Calculated properties

## monoclinic GaCdCsP2 [C2/m]
DFT (PBEsol) results
remark: doubtful
hole effective mass (harmonic mean over directions): 0.816 m₀

## Y$_5$SeS$_5$ [No. 12]
r2SCAN meta-GGA results
bulk modulus B$_0$: 78 GPa

## Ru2PdAl3 [Cmmm]
r2SCAN meta-GGA results
ρ × λ (worst axis): 22.6 ×10⁻¹⁶ Ω m²

## Ag$_2$As$_2$Se$_5$ [No. 12]
HSE06 hybrid DFT results
calculated energy gap: 0.00 eV

## P42/mnm GeO2(110) on I-42d CuInSe2(101)
r²SCAN+rVV10 with HSE06 band edges results
valence band offset E$_v$(GeO$_2$) − E$_v$(CuInSe$_2$): -2.91 eV
conduction band offset E$_c$(GeO$_2$) − E$_c$(CuInSe$_2$): 0.101 eV

## La$_2$Hf$_2$O$_7$ (110) [Fd$\bar{3}$m]/Rh$_2$O$_3$ (010) [Pbcn] heterostructure
r²SCAN+rVV10 with HSE06 band edges results
valence band offset E$_v$(La$_2$Hf$_2$O$_7$) − E$_v$(Rh$_2$O$_3$): -0.31 eV
conduction band offset E$_c$(La$_2$Hf$_2$O$_7$) − E$_c$(Rh$_2$O$_3$): 3.03 eV

## Mn5Si2Al [I4/mmm]
rVV10 results
total magnetic moment per atom: 0.69 μ_B/atom

## ordered ZnSe$_{0.375}$Te$_{0.625}$ [No. 156], Sb$_{Se}$ defect (site 3 of 3), 1 out of 9
DFT (PBEsol) results
remark: doubtful: the k-mesh, or the interpolation on it, may be too coarse
average distance from the impurity site to the 4 nearest atoms: 2.555 Å

## La$_2$ScSbO$_7$ [No. 74]
r2SCAN meta-GGA results
energy above hull (E$_{hull}$): 0.0 meV/atom
cohesive energy of the solid: 6.31 eV/atom
calculated density: 6.06 g/cm3
ΔH$_f$ (incl. SOC): -3.185 eV/atom

## C$_{10}$H$_{18}$CaCl$_2$N$_2$O$_4$ [No. 14]
r²SCAN+rVV10 results
E$_{exf}$ per unit area: 14.7 meV/Å²
exfoliation energy per atom: 14 meV/atom
monolayer ionization energy: 5.91 eV
monolayer electron affinity χ: 0.42 eV

## Sc$_6$MgAl$_3$ [No. 11]
r2SCAN meta-GGA results
Sc 3d PDOS per atom integrated over occupied states: 1.9
normalized first moment of the occupied Sc 3d projected density of states about E$_F$: -1.23 eV
Al 3p PDOS per atom integrated over occupied states: 2.6
normalized first moment of the occupied Al 3p projected density of states about E$_F$: -2.16 eV

## LaZr2Rh2 [I4/mmm]
r2SCAN meta-GGA results
electric field gradient (EFG) V$_{zz}$ at lanthanum nuclei: 6.34 ×10²¹ V/m²
lanthanum electric field gradient (EFG) asymmetry parameter: 0.00
La quadrupolar coupling constant C$_Q$ (absolute value): 31.6 MHz
highest NQR transition frequency for La: 6.76 MHz
electric field gradient (EFG) V$_{zz}$ at zirconium nuclei: 9.52 ×10²¹ V/m²
zirconium electric field gradient (EFG) asymmetry parameter: 0.00

## tetratitanium heptoxide [No. 2]
DFT (PBEsol) results
calculated energy gap: 0.00 eV
measured: Ti4O7 (phase not stated): optical gap = 0.25 eV (low-temperature phase, absorption onset near 5 um, optical absorption onset)

## Y$_5$AsSe$_4$ [No. 71]
r²SCAN+rVV10 results
calculated density: 5.83 g/cm3
ΔE vs. competing phases: 6 meV/atom
cohesive energy of the solid: 5.59 eV/atom
N(E$_F$): 0.45 per eV per atom

## YMnSi [P4/nmm]
r2SCAN meta-GGA results
rms vibrational amplitude of yttrium along a single axis at T = 298 K: 0.072 Å
rms vibrational amplitude of manganese along a single axis at T = 298 K: 0.076 Å
rms vibrational amplitude of silicon along a single axis at T = 298 K: 0.077 Å

## BeSiSb$_2$ [No. 122]
r²SCAN+rVV10 and r²SCAN results
largest squared electromechanical coupling factor for thickness-shear vibration: 0.1 %
maximum effective transverse piezoelectric coefficient e$_{31}$,f: 0.09 C/m²
maximum energy harvesting figure of merit: 0.07 GPa

## TlPb$_2$IrO$_8$ [No. 65]
HSE06 hybrid DFT results
calculated E$_g$ (direct): 0.80 eV

## TlGdP$_2$S$_6$ [No. 4]
r²SCAN+rVV10 results
⟨V$_{Bader}$⟩(Tl): 28.9 Å^3
⟨V$_{Bader}$⟩(Gd): 16.8 Å^3
⟨V$_{Bader}$⟩(P): 10.7 Å^3
⟨V$_{Bader}$⟩(S): 27.7 Å^3

## calcium carbide [No. 139], (310) face, terminated by half a plane of CaC$_2$ over CaC$_2$
r2SCAN meta-GGA results
γ$_{surf}$: 0.76 J/m²

## pyrochlore lutetium titanate, electrons in the conduction band
HSE06+SOC results
thermopower at 300 K for a doping level of 1e+18 cm⁻³: -507 uV/K
thermopower at 300 K for a doping level of 1e+19 cm⁻³: -313 uV/K
thermopower at 300 K for a doping level of 1e+20 cm⁻³: -152 uV/K
thermopower at 300 K for a doping level of 1e+21 cm⁻³: -68 uV/K

## amorphous 79SiO$_2$·16TiO$_2$·5MgO
r²SCAN+rVV10 results
remark: a learned potential made the glass; this method failed its lab check; its conductivities tend to be low
Allen–Feldman thermal conductivity κ$_{AF}$ at T = 600 K: 1.04 W/(m K)

## LaSi on Si(001), with segregated As
r2SCAN meta-GGA results
interfacial energy σ: 0.39 J/m²

## CaInSiH [No. 156]
DFT (PBEsol) results
E$_f$: -0.27 eV/atom

## Tb$_4$FeCr$_3$O$_{12}$ [No. 14]
r²SCAN+rVV10 results
κ-weighted median phonon MFP (r2SCAN, BTE, 300 K): 89.0 nm
4-phonon to total scattering rate ratio for heat-carrying modes (phonon BTE, r2SCAN, 300 K): 6.2 %

## CaCdSi [No. 63]
r2SCAN meta-GGA results
mean atomic volume: 23.5 Å³ per atom

## Sr$_3$Mg$_3$N$_2$Sb$_2$ [No. 69]
r2SCAN meta-GGA results
average distance between Mg and its 2 nearest neighbours: 2.212 Å

## Ag$_3$SnP$_7$ [No. 11]
r2SCAN meta-GGA results
electric field gradient (EFG) V$_{zz}$ at tin nuclei: -12.6 ×10²¹ V/m²
tin electric field gradient (EFG) asymmetry parameter: 0.46

## gadolinium tungstate [No. 60]
r²SCAN+U results
remark: the magnetic order is undecided
total magnetic moment per atom: 0.00 μ_B/atom

## Ag2GeTe2Se [Cmc21]
r²SCAN and r²SCAN+rVV10 results
ω$_{LO}$,max: 249 cm-1

## MgCd$_2$O$_3$ [No. 9]
r2SCAN meta-GGA results
electron Fröhlich coupling constant: 0.774
electron polaron binding energy E$_p$: 47 meV
polaronic electron mass: 0.25 m₀
Fröhlich coupling constant α for holes: 2.51
binding energy E$_{pol}$ of a hole polaron: 158 meV
effective mass of the hole polaron: 4.1 m₀

## BaMgSbF [No. 129]
r²SCAN+rVV10 results
frequency of the highest phonon mode: 309 cm-1
maximum ω$_{LO}$(Γ): 309 cm-1
phonon band center: 159 cm-1
Debye temperature from the mean lattice vibrational frequency: 304 K
largest phonon DOS gap: 46 cm-1
zero-point energy (ZPE): 29.5 meV/atom

## YPt [No. 221]
r²SCAN+rVV10 results
DOS near E$_F$ (about ±0.2 eV): 0.485 states/eV per atom
avg. Fermi velocity v$_F$: 8.978 10⁵ m/s
directionally averaged bare plasma frequency: 7.135 eV
direction-averaged resistivity scaling figure of merit (ρ$_{0λ}$): 8.809 10⁻¹⁶ Ω m²